At the r2SCAN+rVV10 level, Im-3m Li(110) on R-3m Bi2Te3(0001) shows a shortest nearest-neighbor distance across the interface of 2.64 Å and an interfacial dipole shift of -1.18 eV. According to DFT-r2SCAN, the (110) surface of Ni5O6 (C2/m) (ending in O over Ni, from the bulk band edges) has a surface ionisation energy of 5.5 eV. According to r2SCAN+rVV10, C$_{4}$H$_{4}$O$_{6}$Pb (P2$_{1}$2$_{1}$2$_{1}$) has a b-axis hole mass m$_{h}$,b of 2.0 m₀, a hole mass along the a-axis of 3.5 m₀ and a c-axis hole mass m$_{h}$,c of 45 m₀. At the DFT-r2SCAN level, Y12Al3O5 (Ia-3d) shows a formation enthalpy of -1.6 eV per atom. According to DFT-HSE06, Cu$_{2}$CdSiS$_{2}$Te$_{2}$ (C2) (under uniaxial strain of +2% in the [001] direction, other dimensions fixed) has a frequency of the lowest Γ-point optical mode (negative values denote imaginary frequencies) of 53.88 1/cm. According to DFT-r2SCAN, MgPdAl (Imma) has a magnitude of the Pd quadrupole coupling constant of 132 MHz, a highest pure quadrupole resonance frequency of palladium of 39.6 MHz, an EFG tensor eigenvalue V$_{zz}$ for Al of -2.55 ×10²¹ V/m², an aluminum electric field gradient (EFG) asymmetry parameter of 0.10, a magnitude of the Al quadrupole coupling constant of 9.02 MHz and a highest pure quadrupole resonance frequency of aluminum of 2.70 MHz. At the SevenNet-0 (machine-learned potential) level, MgO2 (Pa-3) shows an average volume per atom of 10 Å³ per atom. At the r2SCAN+rVV10 level, Cs$_{2}$Zn$_{2}$CrTe$_{4}$ (C2/m) shows an E(VB) − E(VB−1) in the spin channel of the valence-band maximum of 0.17 eV. According to r2SCAN+rVV10, AgAlP$_{2}$S$_{6}$ (C2) has a theoretical monolayer band gap of 2.50 eV and a theoretical smallest direct gap of the isolated layer of 2.71 eV. According to DFT-PBEsol, a Zr$_{3}$N$_{2}$(0001) slab (R-3c) (thickness t = 10.4 Å) has a work function Φ of 4.5 eV. At the Ziman's formula (on r2SCAN's electron-phonon coupling, with PBEsol's spin-orbit correction) level, Tl$_{5}$Pb$_{4}$ (I4/mmm) shows a d ln ρ$_{e}$-ph/dT at T = 300 K (r2SCAN, SOC-corrected where applicable) of 0.335 % per K. According to DFT-r2SCAN, Rb$_{2}$LiInBr$_{2}$Cl$_{4}$ (P-1) has a frequency of the lowest Γ-point optical mode (negative values denote imaginary frequencies) of 18.08 1/cm, a direction-averaged optical dielectric constant of 2.791 and a n$_{avg}$ (long-wavelength limit, mean over directions) of 1.671. According to r2SCAN with HSE06 band edges, an yttrium monovacancy in hexagonal YInO$_{3}$ (P6$_{3}$cm) (Wyck. 4b, frac. coords. 1/3 2/3 0.04) has a transition level ε(-2/-3) measured from the VBM of 1.80 eV and a transition level ε(-2/-3) measured down from the CBM of 1.77 eV. According to DFT-PBEsol, Ni$_{3}$SbSn$_{2}$ (P6/mmm) has a frequency of the lowest Γ-point optical mode (negative values denote imaginary frequencies) of 48.00 1/cm. According to HSE06 + SOC, the junction between AlGaSb (Al fraction 0.75) and InAsSb (Sb fraction 0.4375) on GaSb(001) (remark: a layer has next to no gap) has a conduction-band offset (second layer minus the first layer) of -1.171 eV, a valence-band offset (first layer minus the second layer) of -0.139 eV, a theoretical band gap of the first layer of 1.350 eV and a theoretical band gap of the second layer of 0.039 eV. According to r2SCAN+rVV10, C$_{11}$H$_{16}$Cu$_{3}$N$_{6}$OS$_{3}$ (P-1) has a hole effective density of states (Nv) at 300 K of 4.2e+20 cm^-3 and an E(VB) − E(VB−1) in the spin channel of the valence-band maximum of 0.29 eV.